With r²SCAN, we obtain for trigonal ordered Mg₀.₅Cd₀.₅S (space group #156) (ε_biax = +2% in the (101̄0) plane) a conduction-band effective mass of 0.22 m_e.
Calculations on trigonal Zn₂LaBaSi₂ (space group #164) with HSE03 yield a lowest ω_opt(Γ) (< 0 if imaginary) of 72.57 cm⁻¹.
Calculations on tetragonal GaAg₂Sr₅ (space group #140) with r²SCAN yield a shear modulus G of 11.1 GPa, an elastic modulus of 29.0 GPa, a Poisson coefficient of 0.31, a theoretical density of 4.24 g/cc, a bulk modulus of 24.8 GPa and a universal anisotropy index (5G_V/G_R + K_V/K_R − 6) of 0.23.
Calculations on tetragonal Rh₃NiSr₂As₄ (space group #115) with r²SCAN yield a N(E_F) of 0.61 per eV per atom.
Calculations on Ca2Ga7Ge (space group P-4m2) with r²SCAN yield a number of 4s electrons per gallium atom in filled states of 1.1, a Ga 4s-band center vs. E_F (occupied states) of -6.93 eV, a number of 4p electrons per gallium atom in filled states of 2.3, a Ga 4p-band center vs. E_F (occupied states) of -3.85 eV, a number of 4s electrons per germanium atom in filled states of 1.4 and a Ge 4s-band center vs. E_F (occupied states) of -8.37 eV.
With r²SCAN, we obtain for the (10-10) surface of BaSrPd2P2 (space group P-3m1) (ending in P (out of PdP) over Pd (out of PdP) and BaSr) a tensile surface stress τ averaged over in-plane directions of 0.1 N/m.
Calculations on orthorhombic K₂HBO₂ (space group #36) with r²SCAN yield a conduction-band effective mass along c of 1.6 m_e, an effective electron mass in the a direction of 2.2 m_e and a conduction-band effective mass along b of 4.3 m_e.
With r²SCAN, we obtain for tetragonal lanthanum(III) molybdate (La₂Mo₃O₁₂) (space group #113) a frequency of the strongest IR mode of 833 cm⁻¹, an absolute infrared intensity of the most intense band of 4150 km/mol, a total integrated IR intensity of 15416 km/mol and a highest polar LO phonon frequency of 987 cm⁻¹.
Calculations on Ti4GaC2Sb (space group P-6m2) with r²SCAN yield an average Bader volume of Ti of 9.7 Å^3, an average Bader volume of Ga of 22.8 Å^3, an average Bader volume of C of 13.7 Å^3 and an average Bader volume of Sb of 25.1 Å^3.
Calculations on orthorhombic Pt₃Co₂Nb₁₀ (space group #31) with r²SCAN yield a shear modulus G of 95 GPa and an elastic modulus of 248 GPa.
With r²SCAN, we obtain for Bi2TeO6 (space group P21/c) an elastic stiffness constant C46 of 6.4 GPa.
With r2SCAN+U+rVV10, we obtain for monoclinic ordered CuI₀.₅Cl₁.₅ (space group #6) a ΔH_f of -0.59 eV/atom.
With r²SCAN, we obtain for La3ZnAlS7 (space group P63) (at 300 K) a lattice thermal conductivity κ_L of 1.8 W/mK, a κ_L (isotopically pure) of 1.8 W/mK, a κ_lat (grain size 100 nm) of 1.3 W/mK, a lattice thermal diffusivity of 1.1 mm²/s, an isochoric volumetric heat capacity of 1.61 MJ/(m³ K) and a specific-heat-weighted anharmonic phonon linewidth in percent of frequency of 1.8.
Calculations on tetragonal SnBe₂GeAs₄ (space group #82) with r²SCAN yield a pressure shift rate of the highest-frequency vibrational mode of 13.0 cm-1/GPa, a Grüneisen parameter of the highest-frequency mode of 1.73, a minimum mode Grüneisen parameter for frequencies at or above 50 cm-1 of -0.7 and a B of 72 GPa.
Calculations on orthorhombic ordered Ta₂.₅Nb₀.₅Cd₂ (space group #65) with GGA-PBEsol yield a mean atomic volume of 18.7 Å^3/atom.
Calculations on monoclinic ScCuTe₂ (space group #12) with HSE06 + SOC yield a zero-doping Seebeck coefficient at 300 K in the third most conductive principal direction of 296 μV/K, a zero-doping Seebeck coefficient at 600 K in the third most conductive principal direction of 135 μV/K and a zero-doping Seebeck coefficient at 900 K in the third most conductive principal direction of 317 μV/K.
Calculations on orthorhombic IrTi₂CaO₈ (space group #65) with r²SCAN yield a ΔH_f of -2.41 eV/atom.
Calculations on CuAl2-type NiTa₂ with r²SCAN yield a total magnetic moment per atom of 0.00 μB/atom.
Calculations on rhombohedral RhIn₃K₃O₈ (space group #166) with HSE06 yield a theoretical smallest direct gap of 1.60 eV.
With r2SCAN+U, we obtain for triclinic OsCoSr₂O₆ (space group #2) a plasma energy of 0.31 eV, a v_F,rms of 0.71 ×10⁵ m/s, a ρλ of 408 ×10⁻¹⁶ Ω m², a minimum plasma frequency of 0.14 eV, a maximum Drude plasma frequency of 0.44 eV and a resistivity scaling figure of merit ρλ for the best axis of 237 ×10⁻¹⁶ Ω m².
With r²SCAN, we obtain for monoclinic AuGeSiP₃ (space group #8) an interband imaginary permittivity ε″ at 3 eV of 19 and an interband imaginary permittivity ε″ at 5 eV of 10.
Calculations on cubic CdLiK₂F₆ (space group #225) with r²SCAN yield a N(E_F) of 0.40 per eV per atom.
With r²SCAN, we obtain for tetragonal GaCo₂Ta₂Sb (space group #122) an energy above the convex hull of 0.0 meV atom⁻¹, an E_coh per atom of 5.47 eV/atom, a theoretical density of 11.41 g/cc and a formation energy E_f calculated with spin–orbit coupling (SOC) of -0.338 eV/atom.
With r2SCAN+U, we obtain for β-sodium manganese dioxide a root-mean-square displacement of Na along one axis at 298 K of 0.091 Å, a root-mean-square displacement of Mn along one axis at 298 K of 0.068 Å and a root-mean-square displacement of O along one axis at 298 K of 0.078 Å.
With r2SCAN with HSE06 band edges, we obtain for S substituting for O in monoclinic Nb₂P₄O₁₅ (space group #4) (at (0.16, 0.21, 0.32), Wyckoff 2a) (remark: further charges may be stable) a (4+/3+) level relative to the valence band maximum of 0.74 eV, a (4+/3+) level's depth below the conduction band minimum of 4.60 eV, a (3+/2+) level relative to the valence band maximum of 1.65 eV, a (3+/2+) level's depth below the conduction band minimum of 3.70 eV, a (2+/0) level relative to the valence band maximum of 2.73 eV and a (2+/0) level's depth below the conduction band minimum of 2.61 eV.
With r²SCAN, we obtain for scheelite-type rubidium pertechnetate a zz component of the Rb electric-field-gradient tensor in its principal axis system of -1.65 ×10²¹ V/m², a η of the EFG at Rb of 0.00, an unsigned quadrupole coupling constant (QCC) of Rb of 5.32 MHz, a highest nuclear quadrupole resonance frequency of rubidium of 2.66 MHz, a zz component of the Tc electric-field-gradient tensor in its principal axis system of 1.10 ×10²¹ V/m² and a η of the EFG at Tc of 0.00.
With r²SCAN, we obtain for HgZnCr2O8 (space group P-3m1) a mean atomic volume of 13.6 Å^3/atom.
With r2SCAN+rVV10, we obtain for rhombohedral NpIBrF (space group #160) a 300 K effective density of valence-band states N_V of 2.2e+21 cm^-3, a ΔE to next VB (same spin) of 0.00 eV and an energy separation between the spin-up and spin-down valence-band maxima of 1.00 eV.
Calculations on tetragonal Al₂Pd₃Mg (space group #123) with r²SCAN yield a volume-specific absorption cross-section σ_abs/V of a small sphere in H₂O (400–700 nm) of 36 μm²/μm³ and a volume-specific absorption cross-section σ_abs/V of a small sphere in H₂O (700–1350 nm) of 1.8 μm²/μm³.
With MACE-MPA-0 (machine-learned potential), we obtain for tetragonal CoRu₃WTi₃ (space group #99) an elastic stiffness coefficient c44 of 88.66 GPa, a Poisson's ratio (Voigt–Reuss–Hill average) of 0.346, a longitudinal sound velocity v_l (polycrystalline) of 5.877 km/s, a polycrystalline transverse sound velocity of 2.851 km/s and an elastic Debye temperature θ_D of 393.0 K.
With HSE06, we obtain for triclinic Sr₂CuH₂Se₄O₁₂ (space group #2) a theoretical band gap E_g of 4.11 eV.
With r2SCAN + SOC, we obtain for monoclinic BiAgO₂ (space group #11) an undoped electrical conductivity over relaxation time along the best-conducting direction at 900 K of 0.0014 ×10¹⁸ per Ω m s, an undoped σ/τ along the second-best conducting axis at 900 K of 0.0013 ×10¹⁸ per Ω m s and a relaxation-time-normalized conductivity at 900 K (undoped, third-highest principal value) of 0.0010 ×10¹⁸ per Ω m s.